Q: What does GGA-PBEsol give for CeAgCuGe2 (I-4m2) (remark: another spin order may be lower)?
A: The total spin moment is 0.75 μB per formula unit.

Task: estimate the r2SCAN+U result for alpha-FeSO4 (Cmcm).
Answer: total spin moment 0.00 μB per formula unit

Q: What does r2SCAN+U give for tetragonal calcium chromium fluoride (CaCrF<sub>4</sub>) (P4/mcc, tetragonal)?
A: The total spin moment is 0.00 μB per formula unit.

Task: estimate the r²SCAN result for hexagonal rubidium scandium zirconium oxide (RbSc<sub>9</sub>Zr<sub>4</sub>O<sub>2</sub>) (P-6m2, hexagonal) (remark: the magnetic order is undecided).
Answer: total spin moment 2.96 μB per formula unit

Q: What does r²SCAN give for TaWS (P4/nmm)?
A: The total spin moment is 0.00 μB per formula unit.

Task: estimate the BLYP result for RhCo4Ni (P3m1) (remark: another spin order may be lower).
Answer: total spin moment 7.70 μB per formula unit

Task: estimate the HSE result for tetragonal dysprosium copper oxide (Dy<sub>2</sub>CuO<sub>4</sub>) (I4/mmm, tetragonal) (remark: doubtful; other calculations of this phase find no net moment).
Answer: total spin moment 9.00 μB per formula unit

Task: estimate the r2SCAN+rVV10 result for tetragonal rubidium lithium sulfide (RbLiS) (P4/nmm, tetragonal).
Answer: total spin moment 0.00 μB per formula unit

Q: What does r2SCAN+rVV10 give for monoclinic Se<sub>3</sub>I<sub>2</sub>Br<sub>2</sub> (C2/m, monoclinic)?
A: The total spin moment is 0.00 μB per formula unit.

Q: What does r2SCAN+rVV10 give for YIn(PO4)2 (I-4m2)?
A: The total spin moment is 0.00 μB per formula unit.

Task: estimate the HSEsol result for rhombohedral magnesium scandium manganese oxide (MgSc<sub>2</sub>MnO<sub>6</sub>) (R-3, rhombohedral).
Answer: total spin moment 3.0 μB per formula unit

Task: estimate the r2SCAN+U result for orthorhombic barium copper molybdenum oxide (Ba<sub>2</sub>CuMoO<sub>6</sub>) (Cmc2<sub>1</sub>, orthorhombic).
Answer: total spin moment 0.00 μB per formula unit

Q: What does r²SCAN give for monoclinic arsenic tritelluride (P2<sub>1</sub>/c, monoclinic)?
A: The total spin moment is 0.00 μB per formula unit.

Q: What does r2SCAN+rVV10 give for trigonal W<sub>6</sub>B<sub>2</sub>Se<sub>6</sub>S<sub>9</sub> (P31m, trigonal)?
A: The total spin moment is 0.00 μB per formula unit.

Q: What does vdW-DF-C09 give for SrMnF6 (R-3m) (remark: other calculations of this phase find no net moment)?
A: The total spin moment is 3.00 μB per formula unit.

Task: estimate the HSE result for tetragonal yttrium iron arsenide (YFe<sub>4</sub>As<sub>2</sub>) (P4<sub>2</sub>/mnm, tetragonal).
Answer: total spin moment 10.57 μB per formula unit

Task: estimate the r²SCAN result for hexagonal lead tantalum selenide (PbTaSe<sub>2</sub>) (P-6m2, hexagonal).
Answer: total spin moment 0.00 μB per formula unit

Q: What does r²SCAN give for hexagonal magnesium copper silicide (Mg<sub>2</sub>Cu<sub>3</sub>Si) (P6<sub>3</sub>/mmc, hexagonal)?
A: The total spin moment is 0.00 μB per formula unit.

Q: What does WC give for L12 Ni<sub>3</sub>Pt?
A: The total spin moment is 2.33 μB per formula unit.

Q: What does HSE give for tetragonal indium aluminum phosphide (InAlP<sub>2</sub>) (I-42d, tetragonal)?
A: The total spin moment is 0.00 μB per formula unit.

Task: estimate the r²SCAN result for tetragonal zirconium niobium silicide (Zr<sub>2</sub>NbSi<sub>2</sub>) (P4/mbm, tetragonal).
Answer: total spin moment 0.00 μB per formula unit

Q: What does HSE give for Ba4Sr4Ca4H5F19 (C2)?
A: The total spin moment is 0.00 μB per formula unit.

Q: What does r²SCAN give for rhombohedral Th<sub>3</sub>YC<sub>2</sub>As<sub>2</sub> (R-3m, rhombohedral)?
A: The total spin moment is 0.00 μB per formula unit.

Q: What does GGA-PBEsol give for tetragonal intermetallic FeCo<sub>5</sub>Ga<sub>4</sub> (P4/mmm, tetragonal)?
A: The total spin moment is 5.41 μB per formula unit.